First-principles data

SrAgGa3 (Cmcm, orthorhombic) / r2SCAN / E_above_hull: 0.0 meV atom⁻¹ / E_coh: 3.06 eV atom⁻¹ / electronic DOS g(E_F): 0.32 per eV per atom / bare electronic specific heat coefficient γ: 3.80 mJ/(mol K²) / mass density: 6.31 g/cm^3